Calculated properties

* RaGa2H6 (#160): HSE06+D3(BJ) lowest optical phonon at the zone centre (negative if imaginary) -266.9 cm⁻¹
* SrMg2Sn2 (#139), uniaxial [110] strain of +2.4%: MACE-MPA-0 (machine-learned potential) lowest optical phonon at the zone centre (negative if imaginary) 44.79 cm⁻¹
* Nb11Os (#71): DFT (PBEsol) lowest optical phonon at the zone centre (negative if imaginary) 114.9 cm⁻¹
* ordered In0.8Al0.2N (#44), +2.4% [010] uniaxial strain, lateral dimensions fixed: SevenNet-l3i5 (machine-learned potential) lowest optical phonon at the zone centre (negative if imaginary) 79.52 cm⁻¹
* Ga4NAs2Sb (#121), under 1 GPa pressure: DFT (r2SCAN) lowest optical phonon at the zone centre (negative if imaginary) 84.64 cm⁻¹
* YFe2GeSi (#107), biaxially strained by +1.5% in the (001) plane, cell otherwise fixed: DFT (PBEsol) lowest optical phonon at the zone centre (negative if imaginary) 137.1 cm⁻¹
* tristrontium dibismuthide (Sr3Bi2) (#164): DFT (r2SCAN) lowest optical phonon at the zone centre (negative if imaginary) 55.95 cm⁻¹
* CaIrRhO6 (#149): DFT (r2SCAN) lowest optical phonon at the zone centre (negative if imaginary) -194.4 cm⁻¹